Simulation summary

- Ca2IrPd3As4 (space group P-4m2): r2SCAN meta-GGA lightness (L*) 76, CIE a* 6, color parameter b* 20, C*ab 20
- Co(AsF3)2(AsF6)2 (space group No. 14): r2SCAN+U+rVV10 shifted to the HSE06 gap RI (long-wavelength limit) 1.50, high-frequency dielectric constant 2.24, refractive index at a wavelength of 589 nm 1.51, birefringence in the long-wavelength limit 0.010, birefringence at 589 nm 0.010, Abbe value 64
- ScRh2Si2 (space group I4/mmm): r2SCAN meta-GGA ρλ along the worst axis 19.0 ×10⁻¹⁶ Ω m²
- SrPtAl2Si (space group No. 42): HSE06 hybrid DFT theoretical band gap 0.0 eV
- Ti3MoGa2 (space group No. 65): r2SCAN meta-GGA 44 component of the elastic stiffness tensor in Voigt notation 102 GPa, 55 component of the elastic stiffness tensor in Voigt notation 110 GPa, 66 component of the elastic stiffness tensor in Voigt notation 49.0 GPa
- CsAgS (space group No. 63): r2SCAN+rVV10 principal EFG component Vzz at the S site -8.67 ×10²¹ V/m², sulfur electric field gradient (EFG) asymmetry parameter 0.29, magnitude of CQ(S) 14.6 MHz, frequency of the uppermost S NQR line 7.38 MHz
- bcc W (110) on a zircon-type HfSiO4 (110) substrate, coincidence cell 2: r2SCAN+rVV10 shortest nearest-neighbour distance across the interface 2.06 Å, interface dipole barrier 0.457 eV
- CaZn2Sb2 (space group No. 164), electrons: r2SCAN + spin-orbit coupling (remark: The undoped crystal's own electrons and holes change the coefficient by 10 μV/K or more up to 10¹⁹ per cm³ at 300 K, up to 10¹⁹ at 600 K and up to 10²⁰ at 900 K, and the second set's often at heavier doping and lower temperature too. Those values hang on the overlap, and on giving electrons and holes the same relaxation time. r2SCAN can close a real gap. HSE06 gives these bands a gap of 0.27 eV) largest ratio of power factor to scattering time at room temperature with a thermopower of at least 100 μV/K in magnitude 7.8 ×10¹⁰ W/(m K² s), largest ratio of power factor to scattering time at 600 K with a thermopower of at least 100 μV/K in magnitude 37 ×10¹⁰ W/(m K² s)
- TiWCo6 (space group Cmmm): r2SCAN meta-GGA abs(m_spin) on Ti (SOC) 0.50 μ_B, abs(m_spin) on W (SOC) 0.30 μ_B, net μ_spin (SOC) 3.74 μB per formula unit
- BaCrF5 (space group No. 19): r2SCAN+U high-frequency edge of the phonon DOS 635 1/cm, frequency of the uppermost LO branch as q → 0 635 1/cm, average phonon wavenumber 275 1/cm, Debye characteristic temperature from the first moment of the phonon spectrum 527 K, max. phononic bandgap width 69 1/cm, ZPVE 51.1 meV/atom
- GeIBr2 (space group No. 12): PET-OMat-S+D3(BJ) (machine-learned potential) lowest ω_opt(Γ) (< 0 if imaginary) 27.66 1/cm
- zinc bromide (space group No. 142): r2SCAN+rVV10 bulk modulus B 14 GPa
- La3Mn2N5 (space group No. 71): GGA-PBEsol (remark: not the ground state) mean atomic volume 14 Å³/atom
- YZrCo4 (space group No. 216): GGA-PBEsol ρ 8.42 g/cm^3, formation energy ΔEcp relative to the most competing phases 27 meV/atom, D(EF) 1.03 per eV per atom
- Ba3AlO5 (space group No. 140): r2SCAN meta-GGA (remark: has imaginary modes; may be too low, without LO-TO splitting) high-frequency edge of the phonon DOS 740 1/cm
- GdC6N9 (space group No. 63): HSE06 hybrid DFT theoretical band gap 4.7 eV